Computed values

| formula | symmetry | functional | result |
|---|---|---|---|
| Mg₃Mn₂O₈ | Cmce, orthorhombic | r2SCAN+U | mean on-site interatomic force constant (IFC) for Mg 160 N/m; mean on-site interatomic force constant (IFC) for Mn 653 N/m; mean on-site interatomic force constant (IFC) for O 239 N/m |
| verneite (Na₂Ca₃Al₂F₁₄) | - | r2SCAN | mean on-site interatomic force constant (IFC) for Na 52 N/m; mean on-site interatomic force constant (IFC) for Ca 145 N/m; mean on-site interatomic force constant (IFC) for Al 411 N/m; mean on-site interatomic force constant (IFC) for F 130 N/m |
| LaPtAl | Pnma, orthorhombic | r2SCAN | mean on-site interatomic force constant (IFC) for La 101 N/m; mean on-site interatomic force constant (IFC) for Pt 87 N/m; mean on-site interatomic force constant (IFC) for Al 91 N/m |
| C₆H₆NO₈PrS | P1̄, triclinic | r2SCAN+rVV10 | mean on-site interatomic force constant (IFC) for N 819 N/m; mean on-site interatomic force constant (IFC) for H 242 N/m; mean on-site interatomic force constant (IFC) for Pr 218 N/m; mean on-site interatomic force constant (IFC) for C 816 N/m; mean on-site interatomic force constant (IFC) for O 395 N/m; mean on-site interatomic force constant (IFC) for S 1228 N/m |
| MnFe₁₅ | Pm3̄m, cubic | r2SCAN | mean on-site interatomic force constant (IFC) for Mn 143 N/m; mean on-site interatomic force constant (IFC) for Fe 171 N/m |
| lead chloroiodide | Pnma, orthorhombic | r2SCAN+rVV10 | mean on-site interatomic force constant (IFC) for Pb 36 N/m; mean on-site interatomic force constant (IFC) for I 43 N/m; mean on-site interatomic force constant (IFC) for Cl 53 N/m |
| Al₄GeS₇ | Pmn2₁, orthorhombic | r2SCAN | mean on-site interatomic force constant (IFC) for Al 209 N/m; mean on-site interatomic force constant (IFC) for Ge 90 N/m; mean on-site interatomic force constant (IFC) for S 153 N/m |
| YbHCl | P4/nmm, tetragonal | r2SCAN | mean on-site interatomic force constant (IFC) for Yb 95 N/m; mean on-site interatomic force constant (IFC) for H 57 N/m; mean on-site interatomic force constant (IFC) for Cl 67 N/m |
| MgCdTe2 | Pmn21 | r2SCAN+rVV10 | mean on-site interatomic force constant (IFC) for Mg 80 N/m; mean on-site interatomic force constant (IFC) for Cd 77 N/m; mean on-site interatomic force constant (IFC) for Te 99 N/m |
| Na₂UO₂(BO₃) | Cmcm, orthorhombic | r2SCAN+U | mean on-site interatomic force constant (IFC) for Na 41 N/m; mean on-site interatomic force constant (IFC) for U 561 N/m; mean on-site interatomic force constant (IFC) for B 623 N/m; mean on-site interatomic force constant (IFC) for O 258 N/m |
| RuAsO₄ | I4₁md, tetragonal | r2SCAN | mean on-site interatomic force constant (IFC) for Ru 549 N/m; mean on-site interatomic force constant (IFC) for As 353 N/m; mean on-site interatomic force constant (IFC) for O 241 N/m |
| MgNiGe₂O₆ | C2/c, monoclinic | r2SCAN+U | mean on-site interatomic force constant (IFC) for Mg 154 N/m; mean on-site interatomic force constant (IFC) for Ni 193 N/m; mean on-site interatomic force constant (IFC) for Ge 597 N/m; mean on-site interatomic force constant (IFC) for O 276 N/m |